| crystal | space group | functional | result |
|---|---|---|---|
| Hf4Ru3Zn | P4/mmm | HSE06 | cell volume (Z = 1) 137.2 Å³ |
| Al3Mn2Ru | P4/mmm, No. 123 | SevenNet-l3i5 (machine-learned potential) | cell volume (Z = 1) 78.54 Å³ |
| LiHoF4 | P4/nbm | r2SCAN+rVV10 | cell volume (12 atoms) 136.1 Å³; volume per atom 11.34 Å³ |
| ordered Ti2Ge0.5Si0.5 | I422, No. 97 | PET-OMat-S (machine-learned potential) | cell volume (12 atoms) 192.1 Å³ |
| Ac3N2 | Fddd, No. 70 | r2SCAN+D4 | cell volume 2016 Å³; number of atoms in the cell 80 |
| CoPt3Se6 | R-3 | r2SCAN | cell volume (hexagonal axes) 609.4 Å³; number of atoms in the cell 30; volume per atom 20.31 Å³ |
| ScMnAc2O6 | P4/mmm, No. 123 | r2SCAN+U | cell volume 131.5 Å³; number of formula units Z 1 |
| GaMo3 | Cmmm, No. 65 | PBE | cell volume (Z = 2) 125.2 Å³ |
| TaNb3O10 | Pm | MACE-MPA-0 (machine-learned potential) | cell volume 247.1 Å³; number of formula units Z 1 |
| Sn3SSe5 | P31m, No. 157 | r2SCAN+D3(BJ) | cell volume (Z = 1) 231.9 Å³; volume per atom 25.76 Å³ |
| KCu3O4 | P4/mmm | r2SCAN+rVV10 | cell volume (Z = 1) 110.2 Å³ |
| orthorhombic SrSnO3 | Pnma | r2SCAN | cell volume (20 atoms) 265.4 Å³; volume per atom 13.27 Å³ |
| Sn6Os4Gd | I-42m, No. 121 | PBE+U | cell volume (22 atoms) 480.7 Å³ |
| Ba2SrSi3O9 | Cmc21 | r2SCAN | cell volume (60 atoms) 933.6 Å³; volume per atom 15.56 Å³ |
| InAs | P42/mnm, No. 136 | r2SCAN | cell volume 240.3 Å³; number of formula units Z 4 |
| AgBaB9O15 | R3c, No. 161 | r2SCAN | cell volume (hexagonal axes) 1909 Å³; number of atoms in the cell 156; volume per atom 12.24 Å³ |
| Ti2PbBaO6 | Imm2, No. 44 | PBE | cell volume (20 atoms) 265.5 Å³ |
| AgInS2 | Pna21 | r2SCAN | cell volume (Z = 4) 394.4 Å³; volume per atom 24.65 Å³ |
| In2Ru | P4/mmm, No. 123 | PET-OMAD-S (machine-learned potential) | cell volume (Z = 1) 62.28 Å³ |
| Zn3CuSr2 | Imm2, No. 44 | r2SCAN | cell volume 293.9 Å³; number of atoms in the cell 12 |
| Au3Nb | R-3m, No. 166 | PET-OMat-S (machine-learned potential) | cell volume (hexagonal axes, 12 atoms) 219.9 Å³ |
| SnNb2 | P42/mnm, No. 136 | r2SCAN | cell volume (30 atoms) 571.8 Å³ |
| SrBaTe2O6 | Pm, No. 6 | SevenNet-l3i5+D3(BJ) (machine-learned potential) | cell volume (10 atoms) 175.1 Å³ |
| AgTa3 | Cmmm, No. 65 | PBEsol | cell volume 138.7 Å³; number of formula units Z 2 |
| AlCoNbLi | F-43m, No. 216 | LDA | cell volume 199.5 Å³; number of atoms in the cell 16 |
| Cd2SrAs2 | P-3m1, No. 164 | r2SCAN | cell volume 129.3 Å³; number of formula units Z 1 |
| B2 TiRh | Pm-3m | optB88-vdW | cell volume 29.85 Å³; number of formula units Z 1 |
| Al4Pt3Ba | P4/mmm, No. 123 | r2SCAN | cell volume 158.4 Å³; number of atoms in the cell 8 |
| SrRuO3 | Pnma | PBEsol | cell volume 237.2 Å³; number of atoms in the cell 20 |
| Ca2N2Cl | C2/c | PBEsol | cell volume 330.0 Å³; number of atoms in the cell 20; volume per atom 16.50 Å³ |
| RbGeICl2 | Cm | r2SCAN+rVV10 | cell volume 346.9 Å³; number of atoms in the cell 10 |
| Li7AsSe2 | I4/mmm, No. 139 | r2SCAN+rVV10 | cell volume 326.4 Å³; number of atoms in the cell 20 |